Simulation summary

When Cs2HfLi2Te4 (C222) is calculated with HSE06, the calculated bandgap energy is 2.49 eV.